Simulation summary

compound  space group  system  theory  remark  result
rhombohedral In4Pt3  R-3m  -  MACE-MPA-0 (machine-learned potential)  doubtful: the cell is unstable against strain in DFT  modulus of rigidity (Hill average) 18.76 GPa; Hill-averaged Young's modulus 53.09 GPa; C11 143.7 GPa; C12 96.23 GPa; C13 78.63 GPa; C33 144.3 GPa
cubic Ru4TbP12  Im-3  -  r²SCAN  -  ηQ(P) 0.59
orthorhombic Sb2Te3  Fdd2  121Sb Mössbauer spectrum  r2SCAN+rVV10  -  Sb isomer shift relative to InSb -5.35 mm/s; electric quadrupole interaction parameter eQV_zz for antimony 3.58 mm/s; electric field gradient Vzz at Sb -8.18 ×10²¹ V/m²
monoclinic AlMg6Sr2  C2/m  -  r²SCAN  -  Al NQCC (absolute value) 5.55 MHz; Al NQR frequency ν_NQR (highest line) 1.65 MHz
tetragonal Sn2Pt9Zr  P4/mmm  -  r²SCAN  -  Zr 4d partial density of states at the Fermi level per eV per Zr atom 0.028; Pt 5d partial density of states at the Fermi level per eV per Pt atom 0.33; Sn 5s partial density of states at the Fermi level per eV per Sn atom 0.002; Sn 5p partial density of states at the Fermi level per eV per Sn atom 0.088
HfCuAl  P-62m  -  r²SCAN  -  real part of the dielectric constant at a wavelength of 633 nm 2.9; absorptive part ε2 of the complex permittivity for 633 nm light 22
cubic Ru2Ag2O7  Fd-3m  -  r²SCAN  -  magnetic moment at the Ag site -0.17 Bohr magnetons
tetragonal Ni2WC8N8  I4/mcm  -  r2SCAN + spin-orbit coupling  The undoped crystal's own electrons and holes change the coefficient by 10 μV/K or more up to 10¹⁸ per cm³ at 900 K, and the second set's often at heavier doping and lower temperature too. Those values hang on the gap, and on giving electrons and holes the same relaxation time. r2SCAN usually makes a gap too narrow  σ/τ at zero doping and T = 600 K 5e-05 ×10¹⁸ per Ω m s; σ/τ at zero doping and T = 900 K 0.0031 ×10¹⁸ per Ω m s
Fm-3m Pt(100) on F-43m TaRuSb(100)  -  -  r2SCAN+rVV10  this method failed a lab check: work of separation  work of separation 4.43 J m⁻²
cubic CoLi6Br8  Fm-3m  -  r2SCAN+U  -  formation energy -1.53 eV/atom
orthorhombic Ir5Pu2B4  Fmmm  -  r²SCAN  -  B 2p PDOS per atom integrated over occupied states 2.4; normalized first moment of the occupied B 2p projected density of states about EF -5.01 eV
orthorhombic La2SiN2S2  C2221  -  r2SCAN+rVV10  -  V/N 19.4 Å³ per atom
MgHg2Se2S  Cmc21  -  HSE06 + spin-orbit coupling  -  intrinsic a-axis thermopower at 900 K -557 uV/K; undoped b-axis Seebeck coefficient at 900 K -538 uV/K; intrinsic Seebeck coefficient along the c axis at 900 K -563 uV/K
cubic ordered Nb3In0.5Al0.5  Pm-3  -  r²SCAN  -  Nb 4d partial density of states at the Fermi level per eV per Nb atom 1.51; In 5s partial density of states at the Fermi level per eV per In atom 0.047; In 5p partial density of states at the Fermi level per eV per In atom 0.45; Al 3p partial density of states at the Fermi level per eV per Al atom 0.44
trigonal SnTlScBr6  P312  ε_[1-100] = +0.75%, uniaxial  r²SCAN  without LO-TO splitting  top zone-centre optical mode 227 1/cm
tetragonal ZnAu3Mg2  P4/mmm  -  r²SCAN  -  electric field gradient Vzz at Mg 0.04 ×10²¹ V/m²; ηQ(Mg) 0.00; Mg NQCC (absolute value) 0.209 MHz; Mg NQR frequency ν_NQR (highest line) 0.063 MHz; electric field gradient Vzz at Zn -0.27 ×10²¹ V/m²; ηQ(Zn) 0.00